DFT results

[r2SCAN] Mn₂NNiRh (No. 123): energy above the ground-state hull = 30 meV per atom, cohesive energy E_c = 4.64 eV per atom, DOS at E_F = 0.44 per eV per atom, unenhanced Sommerfeld coefficient γ = 5.20 mJ/(mol K²), ρ_calc = 8.22 g/cc
[r2SCAN] CrRh2Ir (P4/mmm): energy above the ground-state hull = 6 meV per atom, cohesive energy E_c = 5.55 eV per atom, DOS at E_F = 0.90 per eV per atom, unenhanced Sommerfeld coefficient γ = 8.48 mJ/(mol K²), ρ_calc = 13.7 g/cc, SOC-corrected formation energy = -0.183 eV per atom
[r2SCAN] Hf4Mn (I4/m): energy above the ground-state hull = 82 meV per atom, cohesive energy E_c = 5.71 eV per atom, DOS at E_F = 0.81 per eV per atom, unenhanced Sommerfeld coefficient γ = 9.50 mJ/(mol K²), ρ_calc = 12.99 g/cc, SOC-corrected formation energy = 0.018 eV per atom
[r2SCAN] Ir₂Mg₂Sn (No. 71): energy above the ground-state hull = 65 meV per atom, cohesive energy E_c = 4.56 eV per atom, DOS at E_F = 0.42 per eV per atom, unenhanced Sommerfeld coefficient γ = 4.95 mJ/(mol K²), ρ_calc = 10.09 g/cc, SOC-corrected formation energy = -0.356 eV per atom
[r2SCAN] FePd₉Sc₂ (No. 123): energy above the ground-state hull = 10 meV per atom, cohesive energy E_c = 4.76 eV per atom, DOS at E_F = 0.62 per eV per atom, unenhanced Sommerfeld coefficient γ = 17.4 mJ/(mol K²), ρ_calc = 10.01 g/cc
[r2SCAN] AlPd₂Zr₂ (No. 15): energy above the ground-state hull = 51 meV per atom, cohesive energy E_c = 5.34 eV per atom, DOS at E_F = 0.78 per eV per atom, unenhanced Sommerfeld coefficient γ = 9.15 mJ/(mol K²), ρ_calc = 7.76 g/cc
[r2SCAN] Ce2Np2S7 (Imm2): energy above the ground-state hull = 42 meV per atom, cohesive energy E_c = 5.51 eV per atom, DOS at E_F = 0.77 per eV per atom, unenhanced Sommerfeld coefficient γ = 19.9 mJ/(mol K²), ρ_calc = 6.57 g/cc, SOC-corrected formation energy = -2.104 eV per atom
[r2SCAN] Cu₄Pt₃ (No. 146): energy above the ground-state hull = 56 meV per atom, cohesive energy E_c = 4.78 eV per atom, DOS at E_F = 0.53 per eV per atom, unenhanced Sommerfeld coefficient γ = 8.75 mJ/(mol K²), ρ_calc = 14.94 g/cc, SOC-corrected formation energy = -0.113 eV per atom